First-principles data

At the r2SCAN with HSE06 band edges level, Cd vacancy in CdGa4As4Se (R3m) (remark: further charges may be stable) shows a transition level above valence band (-1/-2) of 0.46 eV and a transition level below conduction band (-1/-2) of 0.65 eV. According to HSE06, Se on Zn's site in CdZn7Se8 (F-43m) (site 24g at 0.0 0.25 0.25) (remark: further charges may be stable) has a transition level above valence band (+2/+1) of 0.11 eV, a transition level below conduction band (+2/+1) of 2.11 eV, a transition level above valence band (+1/0) of 0.52 eV, a transition level below conduction band (+1/0) of 1.70 eV, a transition level above valence band (0/-2) of 1.83 eV and a transition level below conduction band (0/-2) of 0.39 eV. According to r2SCAN with HSE06 band edges, O incorporated on the F sublattice (O_{F}) in rhombohedral AlGaF6 (R-3, No. 148) has a transition level above valence band (+1/0) of 1.95 eV, a transition level below conduction band (+1/0) of 6.97 eV, a transition level above valence band (0/-1) of 4.99 eV and a transition level below conduction band (0/-1) of 3.94 eV. According to DD-RSH-CAM, a Te antisite on the Hg site (Te_{Hg}) in orthorhombic CdHgTe2 (Pmn21, No. 31) has a transition level above valence band (+2/+1) of 0.14 eV, a transition level below conduction band (+2/+1) of 0.85 eV, a transition level above valence band (+1/0) of 0.27 eV and a transition level below conduction band (+1/0) of 0.73 eV. According to DD-RSH-CAM, an In antisite on the S site (In_{S}) in cubic In2MgS4 (Fd-3m, No. 227) has a transition level above valence band (-2/-3) of 3.23 eV and a transition level below conduction band (-2/-3) of 0.09 eV. At the HSE06 level, N on O's site in RbNa2BO3 (Pmmn) (site 4f at 0.54 0.25 0.66) (remark: further charges may be stable) shows a transition level above valence band (0/-1) of 3.12 eV and a transition level below conduction band (0/-1) of 1.73 eV. At the r2SCAN with HSE06 band edges level, N incorporated on the Ge sublattice (N_{Ge}) in orthorhombic Ca3SrGe2 (Pmc21, No. 26) (2b position, fractional coordinates 0.5, 0.15, 0.28) shows a transition level above valence band (+1/0) of 0.46 eV and a transition level below conduction band (+1/0) of 0.35 eV. According to HSE06, F on O's site in ZrSi2O6 (C2/c) (site 8f at 0.14 0.26 0.21) (remark: further charges may be stable) has a transition level above valence band (+1/0) of 5.34 eV, a transition level below conduction band (+1/0) of 1.44 eV, a transition level above valence band (0/-1) of 5.75 eV and a transition level below conduction band (0/-1) of 1.04 eV.